DFT results

crystal	symmetry	functional	isotropic average of the static dielectric tensor	mean polar phonon frequency [meV]	average phonon energy ⟨ħω⟩ [meV]	expt.
geikielite (magnesium metatitanate)	-	DFT (r2SCAN)	17.5	89	50	static permittivity = 16
Mg3CdTe4	P-4m2	DFT (r2SCAN)	7.9	29	18	-